PET-OMat-S (machine-learned potential) predicts that TaTiCN (R3m) has a unit-cell volume (hexagonal axes, 12 atoms) of 126.5 Å³.

DFT-PBEsol predicts that TiV4W (F-43m) has a unit cell volume of 335.8 Å³, a number of atoms in the cell of 24 and a volume per atom of 13.99 Å³.